Computed values

With r2SCAN+D4, we obtain for IrSeI in P4_2/mmc, #131 a density of 8.50 g/cm³ and a states at Fermi level of 0.057 per eV per atom.
With r2SCAN meta-GGA, we obtain for LaCuS2 in Pa-3 a density of 4.75 g/cm³ and a cohesive energy of 5.02 eV/atom. Experiment gives LaCuS2 (monoclinic, P21/c) a density of 5.3 g/cm³ (single crystal, X-ray density).
Calculations on FeCa2O4 in P2_1/c, #14 with r2SCAN+U yield a density of 3.97 g/cm³ and an energy above competing phases of -2 meV/atom.
Calculations on SbO2F in P21/c with r2SCAN+rVV10 yield a density of 5.94 g/cm³, an energy above competing phases of -14 meV/atom and a cohesive energy of 4.14 eV/atom.
Calculations on MgK2Ge4 in F-43m, #216 with r2SCAN meta-GGA yield a density of 3.07 g/cm³ and a cohesive energy of 2.86 eV/atom.
Calculations on K2Nb2MoO9 in P1 with r2SCAN meta-GGA yield a density of 4.58 g/cm³, an energy above competing phases of 54 meV/atom and a cohesive energy of 5.82 eV/atom.
Calculations on CuPt-ordered GaSb0.5As0.5 in R3m, #160 with r2SCAN meta-GGA yield a density of 5.41 g/cm³, a cohesive energy of 3.08 eV/atom and a states at Fermi level of 0.007 per eV per atom.
Calculations on ZnCd3Li4P4 in Pmn2_1, #31 with r2SCAN meta-GGA yield a density of 4.30 g/cm³, an energy above competing phases of 69 meV/atom and a cohesive energy of 2.57 eV/atom.
Calculations on PtFe2Ge in F-43m, #216 with r2SCAN meta-GGA yield a density of 11.75 g/cm³, a cohesive energy of 4.87 eV/atom and a states at Fermi level of 0.38 per eV per atom.
Calculations on LiSb(BO3)2 in P63/m with DFT (PBEsol) yield a density of 4.05 g/cm³.
Calculations on hexagonal BaF2 with r2SCAN meta-GGA yield a density of 5.77 g/cm³, an energy above competing phases of 95 meV/atom and a cohesive energy of 5.35 eV/atom. In the lab, BaF2 (Fm-3m) shows a cohesive energy of 367.4 kcal/mol. In the lab, BaF2 (cubic, Fm-3m) shows a density of 4.893 g/cm³ (298 K).
With r2SCAN meta-GGA, we obtain for Mn3CuNaSe4 in Pmm2, #25 a density of 4.31 g/cm³, an energy above competing phases of 20 meV/atom and a cohesive energy of 3.62 eV/atom.
Calculations on Hf3GeN in Cmcm, #63 with r2SCAN+rVV10 yield a density of 12.93 g/cm³, an energy above competing phases of -18 meV/atom, a cohesive energy of 7.05 eV/atom and a states at Fermi level of 0.40 per eV per atom.
Calculations on LaHSe in Pnma, #62 with DFT (PBE) yield a density of 6.12 g/cm³ and a cohesive energy of 4.49 eV/atom.
Calculations on Cu3Au-type Pt3Mg with DFT (PBE) yield a density of 16.28 g/cm³, an energy above competing phases of -58 meV/atom, a cohesive energy of 5.11 eV/atom and a states at Fermi level of 1.04 per eV per atom.
Calculations on orthorhombic NbKO3 with r2SCAN+rVV10 yield a density of 4.65 g/cm³ and a cohesive energy of 6.08 eV/atom. In experiments on NbKO3 (Amm2), the density is 4.64 g/cm³ (298 K).
Calculations on Cu2BeZn in Fm-3m with r2SCAN meta-GGA yield a density of 7.51 g/cm³, an energy above competing phases of 69 meV/atom, a cohesive energy of 3.31 eV/atom and a states at Fermi level of 0.24 per eV per atom.
Calculations on BeAcGe in P6_3/mmc, #194 with r2SCAN+rVV10 yield a density of 7.53 g/cm³, an energy above competing phases of -38 meV/atom, a cohesive energy of 4.53 eV/atom and a states at Fermi level of 0.40 per eV per atom.
Calculations on SnGd2Br2 in P-3m1, #164 with r2SCAN+rVV10 yield a density of 6.21 g/cm³, an energy above competing phases of 45 meV/atom, a cohesive energy of 4.50 eV/atom and a states at Fermi level of 0.06 per eV per atom.
With r2SCAN+U+rVV10, we obtain for WRb2Br6 in P4/mnc, #128 a density of 4.81 g/cm³ and an energy above competing phases of -88 meV/atom.
Calculations on Au5Na3K2H15 in C2/m, #12 with r2SCAN meta-GGA yield a density of 6.04 g/cm³, an energy above competing phases of 37 meV/atom and a cohesive energy of 2.45 eV/atom.
Calculations on ScMnBi2 in P-6m2 with r2SCAN meta-GGA yield a density of 8.30 g/cm³, an energy above competing phases of 31 meV/atom, a cohesive energy of 3.37 eV/atom and a states at Fermi level of 0.32 per eV per atom.
Calculations on Al2SrSe4 in Cccm, #66 with r2SCAN meta-GGA yield a density of 4.00 g/cm³, an energy above competing phases of -80 meV/atom and a cohesive energy of 4.20 eV/atom.
With DFT (PBE), we obtain for GdB4 in P4/mbm, #127 a density of 6.46 g/cm³, a cohesive energy of 6.34 eV/atom and a states at Fermi level of 0.12 per eV per atom. In the lab, it shows a density of 6.47 g/cm³ (tetragonal, theoretical density).